{"formula": "FePd4CuGa2", "sg": "P4/mmm", "xc": "DFT-r2SCAN", "d ln M/d ln V": 0.39, "bulk modulus of elasticity [GPa]": 172}
{"formula": "Sc3ZrZn4", "sg": "P4/mmm", "xc": "DFT-r2SCAN", "d ln M/d ln V": 2.38, "bulk modulus of elasticity [GPa]": 88.7}
{"formula": "CeCrOSe2", "sg": "C2/m", "xc": "DFT-r2SCAN", "d ln M/d ln V": 0.35, "bulk modulus of elasticity [GPa]": 95.7}
{"formula": "Sc3Mn2Si3", "sg": "Cmcm", "xc": "DFT-r2SCAN", "d ln M/d ln V": 1.06, "bulk modulus of elasticity [GPa]": 98.7}
{"formula": "Hf4CrZn3", "sg": "P4/mmm", "xc": "DFT-r2SCAN", "d ln M/d ln V": 2.77, "bulk modulus of elasticity [GPa]": 125}
{"formula": "CoPt3", "sg": "R-3m", "xc": "DFT-r2SCAN", "d ln M/d ln V": 0.43, "bulk modulus of elasticity [GPa]": 245}
{"formula": "CuZn2Ta2O8", "sg": "C2/c", "xc": "DFT-r2SCAN", "d ln M/d ln V": -0.05, "bulk modulus of elasticity [GPa]": 139}
{"formula": "FeWO4Cl", "sg": "P4/nmm", "xc": "r2SCAN+U+rVV10", "d ln M/d ln V": 0.28, "bulk modulus of elasticity [GPa]": 29.7}
{"formula": "MnZn8", "sg": "I4/mmm", "xc": "DFT-r2SCAN", "d ln M/d ln V": 0.70, "bulk modulus of elasticity [GPa]": 90.6}